Calculated properties

Zn2LiNaI6 in Cm / r2SCAN0 / calculated band gap Eg: 4.55 eV